Simulation summary

MoCo2Al (Fm-3m, no. 225) by DFT-LDA (remark: doubtful) → volume of the conventional unit cell 191.2 Å³, number of formula units Z 4
MgLaPdAg (R3m, no. 160) by PET-OMAD-S (machine-learned potential) → unit cell volume (hexagonal axes, 12 atoms) 269.8 Å³
PrMn2Si2 (I4/mmm, no. 139) by r2SCAN meta-GGA → conventional cell volume 180.5 Å³, number of formula units Z 2
BaSr2Ti3O9 (P-3m1, no. 164) by r2SCAN meta-GGA → unit cell volume (15 atoms) 183.1 Å³
beta-cobalt monoaluminide by DFT (PBE) → unit cell volume 23.20 Å³, number of formula units Z 1
Cd2MnO4 (I4_1/amd, no. 141) by r2SCAN+U → conventional cell volume (28 atoms) 354.2 Å³
Co3Ga2Al2 (R-3m, no. 166) by r2SCAN meta-GGA → cell volume (hexagonal axes) 270.7 Å³, number of formula units Z 3
MoCrS4 (P-6m2) by SevenNet-0+D3(BJ) (machine-learned potential) → cell volume V (6 atoms) 97.91 Å³
AgAuSn (R3m, no. 160) by PET-MAD-S 1.6 (machine-learned potential) → volume of the conventional unit cell (hexagonal axes, 9 atoms) 183.6 Å³
Pd3Si4Br22 (P-1) by r2SCAN+rVV10 → cell volume V 949.5 Å³, number of formula units Z 1
TaAsO5 (C2/c, no. 15) by DFT (PBEsol) → unit cell volume 387.5 Å³, number of formula units Z 4
HfAs (P4/nmm, no. 129) by DFT (PBEsol) → unit cell volume 76.26 Å³, number of formula units Z 2, volume per atom 19.06 Å³
ZrIrGa5 (P4/mmm, no. 123) by r2SCAN+SOC → cell volume V (Z = 1) 119.1 Å³
Cs2AgAlF6 (Fm-3m) by MACE-MPA-0 (machine-learned potential) → unit cell volume (Z = 4) 693.3 Å³, volume per atom 17.33 Å³
MnFeTe2 (P-3m1) by MACE-MPA-0 (machine-learned potential) → unit cell volume 83.12 Å³, number of atoms in the cell 4, volume per atom 20.78 Å³
Ba2Pd2SeS3 (Pm, no. 6) by MACE-MPA-0+D3(BJ) (machine-learned potential) → conventional cell volume 203.2 Å³, number of atoms in the cell 8
Mg2CdAu3Zn2 (Immm, no. 71) by r2SCAN+rVV10 → cell volume V (16 atoms) 271.3 Å³
Na4Al3Si3O12(O2) (P1) by r2SCAN meta-GGA → cell volume (24 atoms) 290.2 Å³
Ga4TeSeS2 (Pm, no. 6) by SevenNet-l3i5 (machine-learned potential) → unit cell volume 216.1 Å³, number of formula units Z 1
Ca2Cu2In (Immm, no. 71) by HSE12s → cell volume V 233.8 Å³, number of atoms in the cell 10
Zr2Pd3Ag (P4mm, no. 99) by DFT (PBEsol) → volume of the unit cell (6 atoms) 102.7 Å³
ordered PbS0.5Se0.5 (Pmmn, no. 59) by MACE-MPA-0 (machine-learned potential) → unit-cell volume 230.1 Å³, number of atoms in the cell 8
U2Ta (I4/mmm, no. 139) by r2SCAN meta-GGA → unit cell volume (Z = 2) 118.3 Å³
BaCa2S3 (Immm, no. 71) by HSE06 hybrid DFT → unit cell volume 318.0 Å³, number of formula units Z 2
alpha-quartz silicon dioxide (P3_121, no. 152) by vdW-DF-cx → unit cell volume (Z = 3) 108.2 Å³, volume per atom 12.02 Å³
Ag3AuSn2 (P-3m1) by HSE06 hybrid DFT → unit cell volume 121.3 Å³, number of atoms in the cell 6
szomolnokite (FeSO4·H2O) (C2/c, no. 15) by r2SCAN meta-GGA → unit-cell volume (Z = 4) 364.7 Å³, volume per atom 10.13 Å³
MgAg4 (P21/m) by r2SCAN+rVV10 → unit-cell volume 171.2 Å³, number of atoms in the cell 10
BiAl2BO6 (C2/c) by r2SCAN meta-GGA → cell volume V (40 atoms) 460.4 Å³
2H-ScCuO2 by rigid-ion Morse (force field) → unit-cell volume (8 atoms) 101.8 Å³
Zr3HfN4 (Cmmm, no. 65) by DFT (PBE) → conventional cell volume 192.4 Å³, number of formula units Z 2
CoTeO4 (Pnc2, no. 30) by r2SCAN+rVV10 → volume of the unit cell (Z = 2) 130.8 Å³